Computed values

Ti2V2O7 (P1, #1), random substitutional alloy
functional: r2SCAN+U
formation energy from the elements: -2.94 eV per atom

silver zinc hafnium telluride Ag2ZnHfTe4 (I-42m, #121)
functional: MS-PBEl
formation energy from the elements: -0.33 eV per atom

BiMgO3 (R3)
functional: r²SCAN
formation energy from the elements: -1.78 eV per atom

lanthanum silver bismuth sulfide LaAg2BiS4 (P2/m, #10)
functional: r²SCAN
formation energy from the elements: -0.93 eV per atom

LiLuSn intermetallic (F-43m, #216)
functional: r²SCAN
formation energy from the elements: -0.48 eV per atom

Ti4MoNi3 intermetallic (P4/mmm, #123)
functional: r²SCAN
formation energy from the elements: -0.32 eV per atom

Mn4Pt2CuAu (C222)
functional: PBEsol
formation energy from the elements: -0.18 eV per atom

CmAuAl4Ge2 (R-3m, #166)
functional: r²SCAN
formation energy from the elements: -0.48 eV per atom

HfMoS2Te2 (P-6m2, #187)
functional: r2SCAN+rVV10
formation energy from the elements: -0.98 eV per atom

Sc2VB4N (R-3m, #166)
functional: r²SCAN
formation energy from the elements: -1.15 eV per atom

Ca3BN3 (P4/mmm)
functional: r²SCAN
formation energy from the elements: -1.28 eV per atom

NaInSe2 (R-3m)
functional: r2SCAN+rVV10
formation energy from the elements: -1.01 eV per atom

Mg7Si4O14(OH)2 (C2, #5)
functional: RPBE
formation energy from the elements: -2.41 eV per atom

LaZnPO (R-3m, #166)
functional: PBEsol
formation energy from the elements: -1.94 eV per atom

Ba4AuI2Br (P2/m, #10)
functional: r2SCAN+rVV10
formation energy from the elements: -1.47 eV per atom

Zr2Cr2CN3 (Imm2, #44), FM ordering
functional: vdW-DF-C09
remark: doubtful: it includes the strain energy of another functional's geometry
formation energy from the elements: -1.09 eV per atom

zinc hafnium nitride ZnHfN2 (I-42d, #122)
functional: PBEsol
formation energy from the elements: -0.96 eV per atom

MgAu2SiTe4 (I-42m, #121)
functional: HSE06
formation energy from the elements: -0.31 eV per atom

molybdenum niobium sulfide MoNbS4 (Pmmn, #59)
functional: r2SCAN+SOC
remark: doubtful: it includes the strain energy of another functional's geometry
formation energy from the elements: -1.10 eV per atom

Sr2CuO2Cl (R-3m)
functional: r²SCAN
formation energy from the elements: -2.40 eV per atom

nickel gallium antimonide Ni4GaSb12 (Im-3, #204)
functional: r²SCAN
formation energy from the elements: -0.08 eV per atom

Y3Zn2In2 (C2/m)
functional: r²SCAN
formation energy from the elements: -0.51 eV per atom

Mg2ZrSiO6 (R3, #146)
functional: MACE-MPA-0 (machine-learned potential)
formation energy from the elements: -2.96 eV per atom

sodium cadmium thorium sulfide Na2CdThS4 (P2/m, #10)
functional: r²SCAN
formation energy from the elements: -1.60 eV per atom